Computed values

formula  symmetry  system  functional  remark  result
As4GeNa8  Fd-3m  germanium-on-arsenic antisite defect (Ge_As), under the most favorable growth conditions for the defect  r2SCAN with HSE06 band edges  further charges may be stable  formation energy at the VBM for charge state +2 0.65 eV; formation energy at the VBM for charge state 0 0.87 eV; formation energy at the VBM for charge state -1 2.07 eV
BrHOSr  C2/m  -  HSE06  -  high-frequency dielectric constant ε∞ 2.75; index of refraction (n) 1.66; refractive index anisotropy (Δn) 0.017; sub-gap reflectivity R 0.061; clamped-ion polarisability 7.31 Å³ per formula unit